Computed values

| Crystal | Space group | Case | Theory | Remark | Result |
|---|---|---|---|---|---|
| calcium diazide | Fddd, no. 70 | holes | r²SCAN + spin-orbit coupling | - | S (300 K, doping 1e+18 cm⁻³) 819 μV/K; S (300 K, doping 1e+19 cm⁻³) 620 μV/K; S (300 K, doping 1e+20 cm⁻³) 422 μV/K; S (300 K, doping 1e+21 cm⁻³) 220 μV/K |
| NaTiVF6 | C2/c | - | r²SCAN+U | - | E<sub>hull</sub> 38 meV atom⁻¹; theoretical density 3.29 g/cm3 |
| Cd<sub>4</sub>TeSe<sub>3</sub> | Pmm2, no. 25 | - | r²SCAN and r²SCAN+rVV10 | signs depend on the cell's orientation | Pockels coefficient r<sub>42</sub> 4.33 pm/V; Pockels coefficient r<sub>51</sub> -4.22 pm/V; Pockels coefficient r<sub>23</sub> 4.18 pm/V; Pockels coefficient r<sub>13</sub> -4.13 pm/V; Pockels coefficient r<sub>33</sub> 0.04 pm/V |
| Ag2ZnGeS2Se2 | Fmm2 | - | r2SCAN | without LO-TO splitting | highest phonon wavenumber at q = 0 (without LO–TO splitting) 347 cm^-1 |